1. BaSrV2O6 (space group P4/mmm): DFT (r2SCAN) bulk modulus K 191 GPa
2. Sr2Y2CP2 (space group P4mm): DFT (r2SCAN) (remark: the magnetic order is undecided) max. atomic moment 0.05 Bohr magnetons, magnetic polarization J 0.01 T, absolute spin polarisation at the Fermi level 21 %
3. Ti5TaCo4 (space group P4/mmm): r2SCAN+DMFT at 600 K with a fixed double counting, paramagnetic band gap of the paramagnetic state from DMFT 0.0 eV, max. local √⟨m_z²⟩ (DMFT) 1.60 Bohr magnetons, max. long-lived local moment mz (DMFT, PM phase) 0.44 Bohr magnetons
4. Zn5Ga5SbAs4S5 (space group Pmm2): DFT (r2SCAN) shear elastic modulus 39 GPa, E 99 GPa
5. Rb4Zr3Te16 (space group C2/c): r2SCAN+rVV10 tellurium 5p occupation number per atom 4.3, barycentre of the filled part of the Te 5p band referenced to the valence band edge Ev -2.28 eV
6. Bi6Ti3TeO18 (space group P1): DFT (r2SCAN) E(VB) − E(VB−1) 0.01 eV
7. La3In2 (space group Immm): DFT (r2SCAN) formation energy -0.55 eV atom⁻¹
8. Cu4CdZnSn2S8 (space group P-42m), mobile electrons: r2SCAN with spin–orbit coupling (remark: The undoped crystal's own electrons and holes change the coefficient by 10 μV/K or more up to 10¹⁸ per cm³ at 600 K and up to 10¹⁹ at 900 K, and the second set's often at heavier doping and lower temperature too. Those values hang on the gap, and on giving electrons and holes the same relaxation time. r2SCAN usually makes a gap too narrow. HSE06 gives these bands a gap of 1.13 eV) highest power factor normalised by the relaxation time at 300 K 1.8 ×10¹⁰ W/(m K² s), highest power factor normalised by the relaxation time at 600 K 7.5 ×10¹⁰ W/(m K² s), highest power factor normalised by the relaxation time at 900 K 16 ×10¹⁰ W/(m K² s)
9. Ge2SiP3 (space group C2/m): hybrid DFT (HSE06) computed bandgap energy 1.25 eV
10. Ru2B3 (space group P63/mmc): DFT (r2SCAN) electron-phonon interaction constant λel-ph 0.13, partial λ of the lowest three phonon branches relative to λ_tot 20 %, superconducting critical temperature Tc 0.00 K, anisotropic Tc 0.00 K, electronic heat capacity coefficient renormalised by electron-phonon coupling 2.4 mJ/(K² mol of formula units), DOS at EF summed over both spin channels 0.18 per eV per atom
11. SrMgCr(PO4)2 (space group P-1), at 300 K: r2SCAN+U a-axis phonon thermal conductivity κph 2.0 W/mK, c-axis lattice thermal conductivity 1.8 W/mK
12. cubic vacancy-ordered double perovskite Rb2TeI6: hybrid DFT (HSE06) computed minimum vertical gap between the valence and conduction bands 2.26 eV
13. Sc4CoZnGa2 (space group R-3m), neutral Co-on-Zn antisite (CoZn), 32-atom cell, from the pure elements: vdW-DF-cx (remark: doubtful: it includes the strain energy of another functional's geometry) E_form 0.63 eV
14. K3Na2SnP3 (space group Cmce), C on P's site, site 8f at 0 0.2 0.41: DD-RSH-CAM trap level Et − Ev (2+/3+) 0.03 eV, trap depth Ec − Et (2+/3+) 2.23 eV, trap level Et − Ev (+/2+) 0.36 eV, trap depth Ec − Et (+/2+) 1.90 eV, trap level Et − Ev (0/+) 0.67 eV, trap depth Ec − Et (0/+) 1.59 eV
15. PbSi7C2 (space group Cm): DFT (r2SCAN) cell volume per atom 17.4 Å³/atom
16. TiV2W (space group P4/mmm): DFT (r2SCAN) minimum titanium–vanadium bond distance d_min 2.68 angstrom, minimum vanadium–tungsten bond distance d_min 2.68 angstrom